Hf3ZnO (space group Cmcm) was studied in r2SCAN, where its states at the Fermi level per eV per atom of its element (Hf 5d) equals 0.73, its states at the Fermi level per eV per atom of its element (Zn 3d) equals 0.033 and its states at the Fermi level per eV per atom of its element (O 2p) equals 0.043. HfZr<sub>2</sub>Sb<sub>3</sub> (space group No. 63) was studied in r2SCAN, where its states at the Fermi level per eV per atom of its element (Hf 5d) equals 1.11, its states at the Fermi level per eV per atom of its element (Zr 4d) equals 1.00, its states at the Fermi level per eV per atom of its element (Sb 5s) equals 0.010 and its states at the Fermi level per eV per atom of its element (Sb 5p) equals 0.16. Within r2SCAN, V2Pd6Zn (space group Fmmm) is found to have a states at the Fermi level per eV per atom of its element (V 3d) of 1.46, a states at the Fermi level per eV per atom of its element (Pd 4d) of 0.33 and a states at the Fermi level per eV per atom of its element (Zn 3d) of 0.014. YScGa<sub>4</sub> (space group No. 216) was studied in r2SCAN, where its states at the Fermi level per eV per atom of its element (Y 4d) equals 0.58, its states at the Fermi level per eV per atom of its element (Sc 3d) equals 0.69, its states at the Fermi level per eV per atom of its element (Ga 4s) equals 0.021 and its states at the Fermi level per eV per atom of its element (Ga 4p) equals 0.16. Sr<sub>2</sub>PtZn<sub>4</sub>Ge<sub>3</sub> (space group No. 115) was studied in r2SCAN, where its states at the Fermi level per eV per atom of its element (Sr 4d) equals 0.48, its states at the Fermi level per eV per atom of its element (Pt 5d) equals 0.23, its states at the Fermi level per eV per atom of its element (Zn 3d) equals 0.014, its states at the Fermi level per eV per atom of its element (Ge 4s) equals 0.021 and its states at the Fermi level per eV per atom of its element (Ge 4p) equals 0.39. Within r2SCAN, LiHfPd<sub>6</sub> (space group No. 123) is found to have a states at the Fermi level per eV per atom of its element (Hf 5d) of 0.76 and a states at the Fermi level per eV per atom of its element (Pd 4d) of 0.74. Within r2SCAN, La3Ag4Si4 (space group Immm) is found to have a states at the Fermi level per eV per atom of its element (La 5d) of 0.71, a states at the Fermi level per eV per atom of its element (La 4f) of 0.069, a states at the Fermi level per eV per atom of its element (Ag 4d) of 0.077 and a states at the Fermi level per eV per atom of its element (Si 3p) of 0.37. WPt<sub>2</sub>Ge<sub>3</sub> (space group No. 26) was studied in r2SCAN, where its states at the Fermi level per eV per atom of its element (W 5d) equals 0.42, its states at the Fermi level per eV per atom of its element (Pt 5d) equals 0.14, its states at the Fermi level per eV per atom of its element (Ge 4s) equals 0.030 and its states at the Fermi level per eV per atom of its element (Ge 4p) equals 0.11. HfCo4Ru (space group F-43m) was studied in r2SCAN, where its states at the Fermi level per eV per atom of its element (Hf 5d) equals 0.81, its states at the Fermi level per eV per atom of its element (Co 3d) equals 0.89 and its states at the Fermi level per eV per atom of its element (Ru 4d) equals 0.98. Within r2SCAN, YAu<sub>7</sub>Al<sub>5</sub> (space group No. 44) is found to have a states at the Fermi level per eV per atom of its element (Y 4d) of 0.54, a states at the Fermi level per eV per atom of its element (Au 5d) of 0.068 and a states at the Fermi level per eV per atom of its element (Al 3p) of 0.21. Ca<sub>2</sub>CoZnC (space group No. 123) was studied in r2SCAN, where its states at the Fermi level per eV per atom of its element (Ca 3d) equals 0.45, its states at the Fermi level per eV per atom of its element (Co 3d) equals 0.55, its states at the Fermi level per eV per atom of its element (Zn 3d) equals 0.004 and its states at the Fermi level per eV per atom of its element (C 2p) equals 0.16. LaRh2GeBi (space group P4/nmm) was studied in r2SCAN, where its states at the Fermi level per eV per atom of its element (La 5d) equals 0.63, its states at the Fermi level per eV per atom of its element (La 4f) equals 0.067, its states at the Fermi level per eV per atom of its element (Rh 4d) equals 0.57, its states at the Fermi level per eV per atom of its element (Ge 4s) equals 0.018, its states at the Fermi level per eV per atom of its element (Ge 4p) equals 0.31 and its states at the Fermi level per eV per atom of its element (Bi 6s) equals 0.012. Within r2SCAN, LaMgSi (space group No. 139) is found to have a states at the Fermi level per eV per atom of its element (La 5d) of 0.77, a states at the Fermi level per eV per atom of its element (La 4f) of 0.046 and a states at the Fermi level per eV per atom of its element (Si 3p) of 0.25. Pr<sub>6</sub>Fe<sub>13</sub>Ag (space group No. 140) was studied in r2SCAN, where its states at the Fermi level per eV per atom of its element (Pr 5d) equals 1.04, its states at the Fermi level per eV per atom of its element (Fe 3d) equals 0.54 and its states at the Fermi level per eV per atom of its element (Ag 4d) equals 0.047. Within r2SCAN, CrCo<sub>5</sub>P (space group No. 123) is found to have a states at the Fermi level per eV per atom of its element (Cr 3d) of 0.54, a states at the Fermi level per eV per atom of its element (Co 3d) of 0.84 and a states at the Fermi level per eV per atom of its element (P 3p) of 0.093. YMgCuGa (space group No. 216) was studied in r2SCAN, where its states at the Fermi level per eV per atom of its element (Y 4d) equals 0.54, its states at the Fermi level per eV per atom of its element (Cu 3d) equals 0.068, its states at the Fermi level per eV per atom of its element (Ga 4s) equals 0.013 and its states at the Fermi level per eV per atom of its element (Ga 4p) equals 0.36. Pd14CuGa (space group Amm2) was studied in r2SCAN, where its states at the Fermi level per eV per atom of its element (Pd 4d) equals 1.15, its states at the Fermi level per eV per atom of its element (Cu 3d) equals 0.20, its states at the Fermi level per eV per atom of its element (Ga 4s) equals 0.11 and its states at the Fermi level per eV per atom of its element (Ga 4p) equals 0.18. Within r2SCAN, EuZrP2 (space group R-3m) is found to have a states at the Fermi level per eV per atom of its element (Eu 5d) of 0.093, a states at the Fermi level per eV per atom of its element (Eu 4f) of 1.37, a states at the Fermi level per eV per atom of its element (Zr 4d) of 0.22 and a states at the Fermi level per eV per atom of its element (P 3p) of 0.12. La<sub>2</sub>Ir<sub>4</sub>GaSn<sub>3</sub> (space group No. 115) was studied in r2SCAN, where its states at the Fermi level per eV per atom of its element (La 5d) equals 0.83, its states at the Fermi level per eV per atom of its element (La 4f) equals 0.11, its states at the Fermi level per eV per atom of its element (Ir 5d) equals 0.52, its states at the Fermi level per eV per atom of its element (Ga 4s) equals 0.045, its states at the Fermi level per eV per atom of its element (Ga 4p) equals 0.63 and its states at the Fermi level per eV per atom of its element (Sn 5s) equals 0.044. Sc2HfRh5B2 (space group P4/mbm) was studied in r2SCAN, where its states at the Fermi level per eV per atom of its element (Sc 3d) equals 0.13, its states at the Fermi level per eV per atom of its element (Hf 5d) equals 0.18, its states at the Fermi level per eV per atom of its element (Rh 4d) equals 0.20 and its states at the Fermi level per eV per atom of its element (B 2p) equals 0.10. Within r2SCAN, LuPd<sub>2</sub>Si (space group No. 62) is found to have a states at the Fermi level per eV per atom of its element (Lu 5d) of 0.39, a states at the Fermi level per eV per atom of its element (Lu 4f) of 0.001, a states at the Fermi level per eV per atom of its element (Pd 4d) of 0.14 and a states at the Fermi level per eV per atom of its element (Si 3p) of 0.31. Within r2SCAN, SrRhIr (space group No. 74) is found to have a states at the Fermi level per eV per atom of its element (Sr 4d) of 0.12, a states at the Fermi level per eV per atom of its element (Rh 4d) of 1.25 and a states at the Fermi level per eV per atom of its element (Ir 5d) of 1.26. Within r2SCAN, Nb<sub>14</sub>ZnSn (space group No. 123) is found to have a states at the Fermi level per eV per atom of its element (Nb 4d) of 1.07, a states at the Fermi level per eV per atom of its element (Zn 3d) of 0.052, a states at the Fermi level per eV per atom of its element (Sn 5s) of 0.069 and a states at the Fermi level per eV per atom of its element (Sn 5p) of 0.23. GdIrCu (space group No. 74) was studied in r2SCAN, where its states at the Fermi level per eV per atom of its element (Gd 5d) equals 0.47, its states at the Fermi level per eV per atom of its element (Gd 4f) equals 0.027, its states at the Fermi level per eV per atom of its element (Ir 5d) equals 0.43 and its states at the Fermi level per eV per atom of its element (Cu 3d) equals 0.12. La<sub>2</sub>ScAg<sub>3</sub>Sn<sub>4</sub> (space group No. 115) was studied in r2SCAN, where its states at the Fermi level per eV per atom of its element (La 5d) equals 0.42, its states at the Fermi level per eV per atom of its element (La 4f) equals 0.050, its states at the Fermi level per eV per atom of its element (Sc 3d) equals 0.46, its states at the Fermi level per eV per atom of its element (Ag 4d) equals 0.031, its states at the Fermi level per eV per atom of its element (Sn 5s) equals 0.029 and its states at the Fermi level per eV per atom of its element (Sn 5p) equals 0.12. Within r2SCAN+rVV10, Ra<sub>3</sub>Mg<sub>2</sub>Sb<sub>4</sub> (space group No. 12) is found to have a states at the Fermi level per eV per atom of its element (Ra 6d) of 0.079, a states at the Fermi level per eV per atom of its element (Sb 5s) of 0.009 and a states at the Fermi level per eV per atom of its element (Sb 5p) of 0.11. Within r2SCAN, Sc<sub>4</sub>NiPdCu<sub>2</sub> (space group No. 166) is found to have a states at the Fermi level per eV per atom of its element (Sc 3d) of 0.77, a states at the Fermi level per eV per atom of its element (Ni 3d) of 0.50, a states at the Fermi level per eV per atom of its element (Pd 4d) of 0.18 and a states at the Fermi level per eV per atom of its element (Cu 3d) of 0.13. Within r2SCAN, LaYS<sub>2</sub> (space group No. 160) is found to have a states at the Fermi level per eV per atom of its element (La 5d) of 0.40, a states at the Fermi level per eV per atom of its element (La 4f) of 0.097, a states at the Fermi level per eV per atom of its element (Y 4d) of 0.30 and a states at the Fermi level per eV per atom of its element (S 3p) of 0.022. Ta<sub>4</sub>V<sub>2</sub>Au<sub>3</sub>C<sub>3</sub> (space group No. 15) was studied in r2SCAN, where its states at the Fermi level per eV per atom of its element (Ta 5d) equals 0.70, its states at the Fermi level per eV per atom of its element (V 3d) equals 1.32, its states at the Fermi level per eV per atom of its element (Au 5d) equals 0.17 and its states at the Fermi level per eV per atom of its element (C 2p) equals 0.079. Ba<sub>4</sub>PtAu<sub>2</sub> (space group No. 12) was studied in r2SCAN, where its states at the Fermi level per eV per atom of its element (Ba 5d) equals 0.50, its states at the Fermi level per eV per atom of its element (Pt 5d) equals 0.050 and its states at the Fermi level per eV per atom of its element (Au 5d) equals 0.020. Within r2SCAN, Ca<sub>2</sub>Ni<sub>4</sub>Ge<sub>3</sub>P (space group No. 115) is found to have a states at the Fermi level per eV per atom of its element (Ca 3d) of 0.32, a states at the Fermi level per eV per atom of its element (Ni 3d) of 0.58, a states at the Fermi level per eV per atom of its element (Ge 4s) of 0.052, a states at the Fermi level per eV per atom of its element (Ge 4p) of 0.44 and a states at the Fermi level per eV per atom of its element (P 3p) of 0.24. GdSi (space group No. 62) was studied in r2SCAN, where its states at the Fermi level per eV per atom of its element (Gd 5d) equals 0.46, its states at the Fermi level per eV per atom of its element (Gd 4f) equals 0.018 and its states at the Fermi level per eV per atom of its element (Si 3p) equals 0.10.